DFT results

ε-TiH2 in I4/mmm; DFT-PBE; formation energy -0.49 eV/atom; vs observed: formation enthalpy = -144.3 kJ/mol (298.15 K)